Simulation summary

1. Ti<sub>3</sub>GeN<sub>2</sub> in P6<sub>3</sub>/mmc: r2SCAN+DMFT at 600 K with no U on the anions conductivity spectral weight from 0 to 0.5 eV in DMFT, normalised to its band-theory value 102 %, T<sub>vis</sub> of a 10 nm metal film from DMFT 28 %, share of incident solar energy absorbed by a flat surface in DMFT 34.7 %, optical absorption coefficient α at λ = 5000 nm (DMFT) 33.2 per μm, reflectance at a wavelength of 5000 nm from dynamical mean-field theory 89 %, band gap in the paramagnetic state (DMFT optics) 0.0 eV